MgZn<sub>2</sub>S<sub>2</sub>Te [Imm2]
functional: PBEsol
volume of the conventional unit cell (12 atoms): 278.1 Å³